Computed values

| crystal | space group | case | theory | remark | result |
|---|---|---|---|---|---|
| alpha-lithia | - | point defect V_O | r2SCAN with HSE06 band edges | further charges may be stable | number of unpaired electrons in the +2 charge state 0.00; number of unpaired electrons in the +1 charge state 1; number of unpaired electrons in the 0 charge state 0.00 |
| corundum-type Mg₄O₉Ta₂ | - | point defect Ta_Mg, 4d (1/3, 2/3, z) with z = 0.31 | r2SCAN with HSE06 band edges | - | number of unpaired electrons in the +3 charge state 0.00; number of unpaired electrons in the +2 charge state 1; number of unpaired electrons in the +1 charge state 0.00; number of unpaired electrons in the 0 charge state 1; number of unpaired electrons in the -1 charge state 0.00; number of unpaired electrons in the -2 charge state 1 |
| monoclinic Hf₂S₆Ti | #12 | point defect Nb_Ti | r2SCAN+rVV10 with HSE06 band edges | - | number of unpaired electrons in the +1 charge state 0.00; number of unpaired electrons in the 0 charge state 1 |
| tetragonal AsBaFMg | #129 | point defect O_As | r2SCAN with HSE06 band edges | - | number of unpaired electrons in the +1 charge state 0.00; number of unpaired electrons in the 0 charge state 1 |
| monoclinic Cu₂HfSTe₂ | #12 | point defect V_Te, 4i Wyckoff site with reduced coordinates (0.07, 0, 0.79) | r2SCAN with HSE06 band edges | further charges may be stable | number of unpaired electrons in the +1 charge state 1; number of unpaired electrons in the 0 charge state 0.00 |
| Y2Mo4O15 | P21/c | interstitial H | r2SCAN with HSE06 band edges | further charges may be stable | number of unpaired electrons in the +1 charge state 0.00; number of unpaired electrons in the 0 charge state 1 |
| WMoSe4 | P-6m2 | Re on W's site | r2SCAN+rVV10 with HSE06 band edges | - | number of unpaired electrons in the +1 charge state 0.00; number of unpaired electrons in the 0 charge state 1 |
| tetragonal Al₂B₂F₂O₆Sn | #141 | point defect In_Sn | r2SCAN with HSE06 band edges | - | number of unpaired electrons in the +1 charge state 0.00; number of unpaired electrons in the 0 charge state 1; number of unpaired electrons in the -1 charge state 0.00 |
| monoclinic sodium zinc phosphate | #14 | point defect Na_Zn | r2SCAN with HSE06 band edges | further charges may be stable | number of unpaired electrons in the 0 charge state 1; number of unpaired electrons in the -1 charge state 0.00 |
| rhombohedral Ba₂SSe | #166 | point defect Eu_Ba | r2SCAN+rVV10 with HSE06 band edges | - | number of unpaired electrons in the +1 charge state 6; number of unpaired electrons in the 0 charge state 7 |
| tetragonal CaCuFS | #129 | point defect S_F | r2SCAN with HSE06 band edges | further charges may be stable | number of unpaired electrons in the 0 charge state 1; number of unpaired electrons in the -1 charge state 0.00 |
| orthorhombic Au₂O₁₀Se₃ | #36 | point defect K_Au | r2SCAN+rVV10 with HSE06 band edges | further charges may be stable | number of unpaired electrons in the +1 charge state 1; number of unpaired electrons in the -1 charge state 1; number of unpaired electrons in the -2 charge state 0.00 |